PET-OMat-S (machine-learned potential) run on V3N (space group P6322) finished: unit cell volume = 92.29 Å³, number of formula units Z = 2
GGA-PBE run on GeSiO4 (space group Cmmm) finished: volume of the conventional unit cell (12 atoms) = 106.2 Å³, volume per atom = 8.854 Å³
r²SCAN+rVV10 run on Th5As6Br2 (space group C2) finished: volume of the unit cell (Z = 2) = 712.9 Å³
GGA-PBE run on Li2AlInW4O16 (space group C2) finished: cell volume V = 540.4 Å³, number of atoms in the cell = 48
GGA-PBE run on InGaSbAs (space group R3m) finished: volume of the conventional unit cell (hexagonal axes, 12 atoms) = 358.0 Å³
r2SCAN meta-GGA run on Ba3Ga2Ge4 (space group P31m) finished: unit-cell volume (9 atoms) = 251.0 Å³
PET-OMAD-S (machine-learned potential) run on MoSi (space group P4/nmm) finished: volume of the conventional unit cell = 55.04 Å³, number of formula units Z = 2
PBEsol+D3(BJ) run on CsMg4Bi3 (space group P4/mmm) finished: conventional cell volume (Z = 1) = 246.7 Å³
MACE-MPA-0 (machine-learned potential) run on Sr2ZrTiO6 (space group P4mm) finished: cell volume V (10 atoms) = 136.9 Å³, volume per atom = 13.69 Å³
PBE+D3 run on CsCl-type caesium bromide finished: unit cell volume = 79.70 Å³, number of formula units Z = 1
r²SCAN+U run on CoRh3O6 (space group R-3m) finished: conventional cell volume (hexagonal axes) = 1320 Å³, number of formula units Z = 12, volume per atom = 11.00 Å³
r2SCAN meta-GGA run on ZnCd3Se4 (space group Amm2) finished: unit cell volume = 457.7 Å³, number of formula units Z = 2, volume per atom = 28.61 Å³
r²SCAN+rVV10 run on ZrMg5 (space group P2/m) finished: volume of the unit cell (6 atoms) = 131.8 Å³
HSE06 hybrid DFT run on HfTiCr4 (space group Pmma) finished: volume of the conventional unit cell = 164.7 Å³, number of formula units Z = 2
AM05 run on LaScGe2 (space group Amm2) finished: conventional cell volume (8 atoms) = 182.2 Å³, volume per atom = 22.78 Å³
PET-OMat-S (machine-learned potential) run on Si3C2Ge (space group Imm2) finished: conventional cell volume = 160.2 Å³, number of atoms in the cell = 12, volume per atom = 13.35 Å³
PET-OMAD-S (machine-learned potential) run on NaICl2 (space group P63/mmc) finished: unit cell volume (8 atoms) = 254.8 Å³
PET-OMat-S (machine-learned potential) run on cadmium gallium sulfide (space group Cccm) finished: unit cell volume (Z = 4) = 612.7 Å³
r²SCAN+rVV10 run on vanadium(IV) telluride (space group C2/m) finished: unit cell volume (Z = 4) = 309.8 Å³
GGA-PBE run on ScInSiGeO7 (space group P1) finished: cell volume V (Z = 1) = 139.1 Å³
GGA-PBE run on MoPb2 (space group I4/mmm) finished: volume of the conventional unit cell (6 atoms) = 135.1 Å³
GFN1-xTB (tight binding) run on CuAu-ordered Ga2PAs (space group P-4m2) finished: unit-cell volume = 92.66 Å³, number of atoms in the cell = 4
GGA-PBEsol run on Zr4Ru2NiGa (space group R-3m) finished: unit cell volume (hexagonal axes) = 409.9 Å³, number of formula units Z = 3
GGA-PBEsol run on Na4H3F (space group P4/mmm) finished: unit-cell volume = 106.5 Å³, number of formula units Z = 1